Computed values

WC run on hcp Hf (P63/mmc) finished: density of states within about 0.2 eV of the Fermi energy = 0.821 states/eV per atom, ⟨vF⟩ = 3.903 10⁵ m/s
DFT-PBEsol run on Hf4N (Cmmm) finished: density of states within about 0.2 eV of the Fermi energy = 0.494 states/eV per atom